Calculated properties

Compound, Space group, System, Method, Result
monoclinic Y4PI5, C2/m, -, r2SCAN+rVV10, E_above_hull 6 meV per atom; cohesive energy of the solid 4.37 eV atom⁻¹; total density of states (TDOS) at EF 0.28 per eV per atom; unrenormalized Sommerfeld coefficient γ0 6.7 mJ/(mol K²); mass density 5.27 g/cm³; spin-orbit-corrected formation energy per atom -1.540 eV atom⁻¹
tetragonal Ni4Pt5Zn, P4/mmm, -, r²SCAN, E_above_hull 13 meV per atom; cohesive energy of the solid 5.07 eV atom⁻¹; total density of states (TDOS) at EF 0.81 per eV per atom; unrenormalized Sommerfeld coefficient γ0 19.1 mJ/(mol K²); mass density 15.88 g/cm³; spin-orbit-corrected formation energy per atom -0.205 eV atom⁻¹
CuSiS2Se, C2/m, +3.6% biaxial strain in the (001) plane, PBEsol+DMFT, Sommerfeld coefficient 8.635 mJ/(mol K²)
Mg2AgAu3, P4/mmm, -, r²SCAN, E_above_hull 9 meV per atom; cohesive energy of the solid 3.19 eV atom⁻¹; total density of states (TDOS) at EF 0.27 per eV per atom; unrenormalized Sommerfeld coefficient γ0 3.78 mJ/(mol K²); mass density 11.85 g/cm³; spin-orbit-corrected formation energy per atom -0.436 eV atom⁻¹